formula	symmetry	method	result
rhombohedral Ca$_2$Mg$_3$Pd	R$\bar{3}$m	r2SCAN meta-GGA	unscreened Drude ħω_p 5.22 eV; unscreened plasma energy (minimum over polarisation directions) 5.05 eV; lowest-energy plasmon 10.28 eV; −ε′/ε″ (633 nm) 2.0; solar absorptance α$_s$ (opaque) 22 %; daylight transmission at 10 nm thickness 51 %
tetragonal Al$_4$Pd$_3$PtY$_2$	P$\bar{4}$m2	r2SCAN meta-GGA	unscreened Drude ħω_p 5.01 eV; unscreened plasma energy (minimum over polarisation directions) 4.11 eV; lowest-energy plasmon 14.08 eV; −ε′/ε″ (633 nm) 1.2; solar absorptance α$_s$ (opaque) 32 %; daylight transmission at 10 nm thickness 46 %
tetragonal La$_2$MgSi$_3$Zn$_4$	P$\bar{4}$m2	r2SCAN meta-GGA	unscreened Drude ħω_p 2.66 eV; unscreened plasma energy (minimum over polarisation directions) 2.28 eV; lowest-energy plasmon 14.00 eV; solar absorptance α$_s$ (opaque) 44 %; daylight transmission at 10 nm thickness 20 %; width of the hyperbolic region 0.00 eV
tetragonal MoNb$_5$Ru$_2$	I4/mmm	r2SCAN meta-GGA	unscreened Drude ħω_p 5.17 eV; lowest-energy plasmon 10.81 eV; −ε′/ε″ (633 nm) 0.19; solar absorptance α$_s$ (opaque) 33 %; daylight transmission at 10 nm thickness 10 %; width of the hyperbolic region 0.00 eV
orthorhombic Cu$_2$La$_2$Sn$_3$	Cmcm	r2SCAN meta-GGA	unscreened Drude ħω_p 2.31 eV; unscreened plasma energy (minimum over polarisation directions) 1.53 eV; lowest-energy plasmon 13.16 eV; solar absorptance α$_s$ (opaque) 47 %; daylight transmission at 10 nm thickness 23 %; width of the hyperbolic region 0.00 eV
tetragonal CaSbSc	I4/mmm	r²SCAN+rVV10	unscreened Drude ħω_p 2.40 eV; unscreened plasma energy (minimum over polarisation directions) 1.16 eV; lowest-energy plasmon 13.46 eV; solar absorptance α$_s$ (opaque) 65 %; daylight transmission at 10 nm thickness 49 %; width of the hyperbolic region 0.09 eV
monoclinic Au$_7$Ga$_4$Y$_3$	C2/m	r2SCAN meta-GGA	unscreened Drude ħω_p 3.68 eV; unscreened plasma energy (minimum over polarisation directions) 2.91 eV; lowest-energy plasmon 12.44 eV; −ε′/ε″ (633 nm) 0.29; solar absorptance α$_s$ (opaque) 38 %; daylight transmission at 10 nm thickness 26 %
tetragonal FeIr	I4$_1$/amd	r2SCAN meta-GGA	unscreened Drude ħω_p 3.98 eV; −ε′/ε″ (633 nm) 0.12; solar absorptance α$_s$ (opaque) 32 %; daylight transmission at 10 nm thickness 9 %; mean ε2 over 800–2500 nm (interband only, no Drude term) 58
Ag4Au4Ga	I4/mmm	r2SCAN meta-GGA	unscreened Drude ħω_p 7.14 eV; unscreened plasma energy (minimum over polarisation directions) 7.07 eV; −ε′/ε″ (633 nm) 2.7; solar absorptance α$_s$ (opaque) 19 %; daylight transmission at 10 nm thickness 45 %; width of the hyperbolic region 0.00 eV
monoclinic Sb$_3$Se$_2$TeY$_6$	C2/m	r²SCAN+rVV10	unscreened Drude ħω_p 3.91 eV; unscreened plasma energy (minimum over polarisation directions) 3.63 eV; lowest-energy plasmon 1.40 eV; transparency window width above the plasmon energy 0.00 eV; solar absorptance α$_s$ (opaque) 58 %; daylight transmission at 10 nm thickness 53 %
tetragonal Au$_8$Pt$_4$Y	I4/mmm	r2SCAN meta-GGA	unscreened Drude ħω_p 4.40 eV; unscreened plasma energy (minimum over polarisation directions) 3.90 eV; −ε′/ε″ (633 nm) 0.17; solar absorptance α$_s$ (opaque) 38 %; daylight transmission at 10 nm thickness 25 %; width of the hyperbolic region 0.00 eV
Zr3Zn11	Immm	r2SCAN meta-GGA	unscreened Drude ħω_p 3.23 eV; unscreened plasma energy (minimum over polarisation directions) 3.03 eV; lowest-energy plasmon 14.22 eV; −ε′/ε″ (633 nm) 0.08; solar absorptance α$_s$ (opaque) 44 %; daylight transmission at 10 nm thickness 29 %
rhombohedral Ta$_6$Zn$_7$	R$\bar{3}$m	r2SCAN meta-GGA	unscreened Drude ħω_p 2.46 eV; unscreened plasma energy (minimum over polarisation directions) 2.14 eV; lowest-energy plasmon 18.36 eV; −ε′/ε″ (633 nm) 0.04; solar absorptance α$_s$ (opaque) 42 %; daylight transmission at 10 nm thickness 23 %
tetragonal Co$_2$FeMn	P4/mmm	r2SCAN meta-GGA	unscreened Drude ħω_p 4.50 eV; unscreened plasma energy (minimum over polarisation directions) 4.42 eV; lowest-energy plasmon 7.40 eV; solar absorptance α$_s$ (opaque) 43 %; daylight transmission at 10 nm thickness 19 %; width of the hyperbolic region 0.00 eV
C14 Laves phase Re$_2$Sm	-	r2SCAN meta-GGA	unscreened Drude ħω_p 3.73 eV; unscreened plasma energy (minimum over polarisation directions) 3.66 eV; lowest-energy plasmon 16.60 eV; −ε′/ε″ (633 nm) 0.19; solar absorptance α$_s$ (opaque) 35 %; daylight transmission at 10 nm thickness 16 %
orthorhombic B$_4$RhYb	Pbam	r2SCAN meta-GGA	unscreened Drude ħω_p 2.02 eV; unscreened plasma energy (minimum over polarisation directions) 1.81 eV; lowest-energy plasmon 19.62 eV; solar absorptance α$_s$ (opaque) 52 %; daylight transmission at 10 nm thickness 28 %; width of the hyperbolic region 0.00 eV
monoclinic AlGe	Cm	r2SCAN meta-GGA	unscreened Drude ħω_p 6.15 eV; unscreened plasma energy (minimum over polarisation directions) 2.20 eV; lowest-energy plasmon 15.45 eV; solar absorptance α$_s$ (opaque) 43 %; width of the hyperbolic region 0.63 eV
monoclinic RhTaTi	C2/m	r2SCAN meta-GGA	unscreened Drude ħω_p 4.72 eV; unscreened plasma energy (minimum over polarisation directions) 3.94 eV; lowest-energy plasmon 16.18 eV; solar absorptance α$_s$ (opaque) 40 %; daylight transmission at 10 nm thickness 17 %; width of the hyperbolic region 0.00 eV
tetragonal AuGe$_3$La$_2$Ni$_4$	P$\bar{4}$m2	r2SCAN meta-GGA	unscreened Drude ħω_p 3.98 eV; unscreened plasma energy (minimum over polarisation directions) 2.72 eV; lowest-energy plasmon 14.13 eV; −ε′/ε″ (633 nm) 0.27; solar absorptance α$_s$ (opaque) 42 %; daylight transmission at 10 nm thickness 31 %
orthorhombic AlY$_2$	Pnma	r2SCAN meta-GGA	unscreened Drude ħω_p 2.32 eV; unscreened plasma energy (minimum over polarisation directions) 2.07 eV; lowest-energy plasmon 12.88 eV; −ε′/ε″ (633 nm) 0.06; solar absorptance α$_s$ (opaque) 45 %; daylight transmission at 10 nm thickness 27 %
monoclinic Ca$_2$Ga$_2$In$_3$	C2/m	r2SCAN meta-GGA	unscreened Drude ħω_p 5.12 eV; unscreened plasma energy (minimum over polarisation directions) 3.94 eV; lowest-energy plasmon 11.93 eV; −ε′/ε″ (633 nm) 0.53; solar absorptance α$_s$ (opaque) 32 %; daylight transmission at 10 nm thickness 19 %
tetragonal GaIr$_2$LaSi	I4mm	r2SCAN meta-GGA	unscreened Drude ħω_p 4.38 eV; unscreened plasma energy (minimum over polarisation directions) 3.39 eV; lowest-energy plasmon 14.94 eV; solar absorptance α$_s$ (opaque) 48 %; daylight transmission at 10 nm thickness 29 %; width of the hyperbolic region 0.00 eV
La4Pt7	C222	r2SCAN meta-GGA	unscreened Drude ħω_p 2.44 eV; unscreened plasma energy (minimum over polarisation directions) 2.12 eV; lowest-energy plasmon 11.71 eV; solar absorptance α$_s$ (opaque) 51 %; daylight transmission at 10 nm thickness 30 %; width of the hyperbolic region 0.00 eV
rhombohedral CoIrLa$_6$Pt$_2$	R3	r2SCAN meta-GGA	unscreened Drude ħω_p 1.95 eV; unscreened plasma energy (minimum over polarisation directions) 1.88 eV; lowest-energy plasmon 10.90 eV; −ε′/ε″ (633 nm) 0.14; solar absorptance α$_s$ (opaque) 45 %; daylight transmission at 10 nm thickness 30 %
orthorhombic BaMgZn$_2$	Pnma	r2SCAN meta-GGA	unscreened Drude ħω_p 2.92 eV; unscreened plasma energy (minimum over polarisation directions) 2.56 eV; lowest-energy plasmon 9.78 eV; −ε′/ε″ (633 nm) 0.56; solar absorptance α$_s$ (opaque) 34 %; daylight transmission at 10 nm thickness 29 %
La10Ge3P3	P-62m	r2SCAN meta-GGA	unscreened Drude ħω_p 1.65 eV; unscreened plasma energy (minimum over polarisation directions) 1.59 eV; lowest-energy plasmon 10.72 eV; solar absorptance α$_s$ (opaque) 52 %; daylight transmission at 10 nm thickness 33 %; width of the hyperbolic region 0.00 eV
orthorhombic Ag$_4$Au$_2$Ga	Cmmm	r2SCAN meta-GGA	unscreened Drude ħω_p 6.08 eV; unscreened plasma energy (minimum over polarisation directions) 4.82 eV; −ε′/ε″ (633 nm) 1.1; solar absorptance α$_s$ (opaque) 24 %; daylight transmission at 10 nm thickness 32 %; width of the hyperbolic region 0.00 eV
tetragonal Au$_4$GaSr$_2$Zn$_2$	I4/mmm	r2SCAN meta-GGA	unscreened Drude ħω_p 6.12 eV; −ε′/ε″ (633 nm) 0.94; solar absorptance α$_s$ (opaque) 28 %; daylight transmission at 10 nm thickness 40 %; width of the hyperbolic region 0.00 eV
hexagonal Cr$_3$Nb$_2$Si	P6$_3$/mmc	r2SCAN meta-GGA	unscreened Drude ħω_p 2.71 eV; lowest-energy plasmon 21.26 eV; solar absorptance α$_s$ (opaque) 37 %; daylight transmission at 10 nm thickness 13 %; width of the hyperbolic region 0.00 eV; mean ε2 over 800–2500 nm (interband only, no Drude term) 56
Y5RhZn4	P4/mmm	r2SCAN meta-GGA	unscreened Drude ħω_p 4.09 eV; unscreened plasma energy (minimum over polarisation directions) 3.21 eV; lowest-energy plasmon 12.68 eV; −ε′/ε″ (633 nm) 0.05; solar absorptance α$_s$ (opaque) 46 %; daylight transmission at 10 nm thickness 32 %
orthorhombic Au$_3$Cu$_2$Mg$_2$	Cmmm	r2SCAN meta-GGA	unscreened Drude ħω_p 7.68 eV; unscreened plasma energy (minimum over polarisation directions) 7.01 eV; −ε′/ε″ (633 nm) 1.5; solar absorptance α$_s$ (opaque) 20 %; daylight transmission at 10 nm thickness 33 %; width of the hyperbolic region 0.00 eV
tetragonal Ge$_4$Ir$_3$PtY$_2$	P$\bar{4}$m2	r2SCAN meta-GGA	unscreened Drude ħω_p 3.93 eV; unscreened plasma energy (minimum over polarisation directions) 2.10 eV; lowest-energy plasmon 18.89 eV; −ε′/ε″ (633 nm) 0.30; solar absorptance α$_s$ (opaque) 43 %; daylight transmission at 10 nm thickness 35 %